DFT results

* Zr4Ag (I4/mmm): LDA (remark: doubtful: it includes the strain energy of another functional's geometry) formation energy from the elements 0.0 eV atom⁻¹
* HgS2O6F2 (P-3): r2SCAN+rVV10 valence-band hole effective mass within the ab plane 2.0 m₀